Compound & Functional & E − E(P63mc, form 1) [meV/atom] \\
\hline
3C-SiC & r²SCAN & 1.15 \\